According to DFT (PBEsol), LiMnO4P [P-421m, #113] (remark: not the ground state) has a cell volume of 175.4 Å³ and a number of atoms in the cell of 14.
At the r2SCAN+rVV10 level, AsLa4O2 [P3m1, #156] shows a conventional cell volume (7 atoms) of 193.7 Å³.
According to DFT (r2SCAN), MoCoP [Pnma] has a cell volume (Z = 4) of 143.4 Å³.
At the hybrid DFT (HSE06) level, Nb2V [I4/mmm, #139] shows a unit cell volume of 97.81 Å³ and a number of formula units Z of 2.
According to DFT (PBEsol), LuPrSe3 [Cmcm, #63] has a unit cell volume (Z = 4) of 509.0 Å³.
At the DFT (r2SCAN) level, AgCdO4P [I-4, #82] shows a unit cell volume (14 atoms) of 221.1 Å³.
At the DFT (PBE) level, AgAuCu2Sn4 [P3m1] shows a unit cell volume of 172.6 Å³ and a number of formula units Z of 1.
At the DFT (r2SCAN) level, Bi2Os [Pnnm, #58] shows a volume of the conventional unit cell (Z = 2) of 145.4 Å³.
At the DFT (r2SCAN) level, AlO9V3 [C2/c, #15] shows a unit-cell volume of 756.1 Å³, a number of atoms in the cell of 52 and a volume per atom of 14.54 Å³.
According to DFT (r2SCAN), Pt3Te2 [R32, #155] has a cell volume V (hexagonal axes) of 319.2 Å³ and a number of formula units Z of 3.
At the vdW-DF-cx level, Al3PdTi2 [R-3m, #166] shows a unit cell volume (hexagonal axes, 18 atoms) of 280.9 Å³.
At the DFT-LDA level, chalcopyrite CuGaSe2 [I-42d] shows a conventional cell volume (Z = 4) of 334.5 Å³.
At the PET-OMat-S (machine-learned potential) level, Co4Nb4NiRu [P4/mmm, #123] shows a unit cell volume (Z = 1) of 141.7 Å³ and a volume per atom of 14.17 Å³.
According to r2SCAN+rVV10, Na2BaSbH [P4/mmm] has a unit cell volume of 131.9 Å³, a number of formula units Z of 1 and a volume per atom of 26.38 Å³.
At the DFT (PBEsol) level, BiCu4LiO4 [C2, #5] shows a conventional cell volume of 264.1 Å³ and a number of formula units Z of 2.
At the r2SCAN+U level, CoF6Hf [R-3m, #166] shows a cell volume (hexagonal axes) of 392.9 Å³ and a number of formula units Z of 3.
At the PBE0 level, Cu2MnAl Heusler alloy [Fm-3m] shows a unit-cell volume (Z = 4) of 217.3 Å³.
At the DFT (PBE) level, NiSe [R-3m, #166] shows a volume of the conventional unit cell (hexagonal axes) of 93.40 Å³ and a number of atoms in the cell of 6.
According to DFT (PBEsol), ordered MgS0.5Se0.5 [P3m1, #156] has a volume of the unit cell (4 atoms) of 97.10 Å³.
According to DFT (r2SCAN), Rb3Ag [P21/m] has a unit cell volume (Z = 2) of 529.6 Å³.
At the AM05 level, W2MoN3 [P3m1] shows a unit cell volume (Z = 2) of 138.3 Å³.
At the DFT (r2SCAN) level, chalcopyrite BeSiAs2 [I-42d] shows a volume of the conventional unit cell of 303.5 Å³, a number of atoms in the cell of 16 and a volume per atom of 18.97 Å³.
According to rev-vdW-DF2, BiIn2Sb [I-42d, #122] has a cell volume V of 598.4 Å³ and a number of atoms in the cell of 16.
According to rev-vdW-DF2, GeBi2P2I2 [R-3m] has a cell volume V (hexagonal axes) of 600.6 Å³ and a number of formula units Z of 3.
According to DFT (r2SCAN), CsH6K2Mn [I4/mmm, #139] has a cell volume V (Z = 2) of 317.4 Å³ and a volume per atom of 15.87 Å³.
At the DFT (r2SCAN) level, AgBa2O4Sc [P4/mmm, #123] shows a unit-cell volume of 142.8 Å³ and a number of formula units Z of 1.
According to SevenNet-l3i5 (machine-learned potential), AlGaP2 [Pmn21, #31] has a cell volume of 166.2 Å³, a number of formula units Z of 2 and a volume per atom of 20.78 Å³.
According to SevenNet-0 (machine-learned potential), Ge2HfZr [P4/mmm, #123] has a cell volume V of 81.81 Å³ and a number of formula units Z of 1.
According to hybrid DFT (HSE06), InPdPtZr [Imm2, #44] has a cell volume of 142.8 Å³ and a number of atoms in the cell of 8.
According to DFT (PBEsol), UAl4 [Imma] (remark: not the ground state) has a unit-cell volume (20 atoms) of 363.7 Å³.
According to PET-OMat-S (machine-learned potential), HfO6Sr2Ta [P4/mmm, #123] has a unit cell volume (10 atoms) of 138.0 Å³.
According to r2SCAN+rVV10, Co2Sc2Se5 [P3m1, #156] has a unit cell volume of 202.7 Å³ and a number of formula units Z of 1.